Simulation summary

VO2(M1) (space group P21/c) | DFT-r2SCAN | volume of the conventional unit cell (12 atoms): 116.8 Å³